According to r²SCAN, NbSi2 on InAs(001) has an interfacial energy γ of 1.26 J/m².
At the r²SCAN level, Nb₂CrCo₃ (R3̄m, no. 166) shows a Nb-site Vzz of -1.56 ×10²¹ V/m², a quadrupole asymmetry parameter for niobium of 0.06, a modulus of the niobium nuclear quadrupole coupling e²Qq/h of 12.1 MHz, a highest NQR transition frequency for Nb of 2.02 MHz, a Cr-site Vzz of -1.72 ×10²¹ V/m² and a quadrupole asymmetry parameter for chromium of 0.62.
According to r²SCAN, LiLaNi (Cmcm) has a K0 of 30 GPa.
At the r²SCAN level, Ca₅VO₆ (C2/m, no. 12) ([010] axis strained uniaxially by -2%) (remark: not the ground state) shows a minimum optical phonon frequency ω_min at the Γ point (imaginary modes negative) of 186.0 cm-1.
At the HSE level, the (110) surface of Cs2RbBiF6 (Fm-3m) (ending in 2 F over Cs2RbBiF2, from the bulk band edges) shows a conduction band minimum below the vacuum level of 0.24 eV.
At the derived from displacements and Berry phases for the dielectric response (r2SCAN+U) level, Fe-langasite Sr₃Fe₃SbSi₂O₁₄ shows a mean wavenumber of the polar vibrational modes of 53 cm-1.
At the r2SCAN+rVV10 level, Cs₃Ba₂NpSe₆ (C2/m, no. 12) shows a dNN(Np–Se) of 2.79 angstrom, a dNN(Ba–Se) of 3.26 angstrom and a dNN(Cs–Se) of 3.54 angstrom.
According to HSE, a (001)-oriented strontium lutetium oxide surface (Pnma, no. 62) (terminated by O over O and Sr, from the bulk band edges) has a surface IP of 6.21 eV.
According to r²SCAN, Ca3NiAu (C2/m) has a C_abs/V of a small sphere in water (400–700 nm) of 38 μm²/μm³ and a C_abs/V of a small sphere in water (700–1350 nm) of 6.4 μm²/μm³.
According to PET-MAD-S 1.6 (machine-learned potential), BaLaAgS₂Se (Cmcm, no. 63) has a minimum optical phonon frequency ω_min at the Γ point (imaginary modes negative) of 35.64 cm-1.
At the r²SCAN level, Ca₂Ti₃O₈ (C2/m, no. 12) shows a mean Bader atomic volume of calcium of 12.3 Å3, a mean Bader atomic volume of titanium of 6.9 Å3 and a mean Bader atomic volume of oxygen of 14.3 Å3.
At the r²SCAN level, Fe₂RhPd (P4/mmm, no. 123) shows a Fermi-level density of states of 0.77 per eV per atom.